DFT results

| formula | space group | functional | Si 3p PDOS per atom integrated over occupied states | band center ε_3p − E_F of occupied Si states [eV] |
|---|---|---|---|---|
| Fe16 Si7 U6 | Fm-3m, No. 225 | DFT-r2SCAN | 3.0 | -3.79 |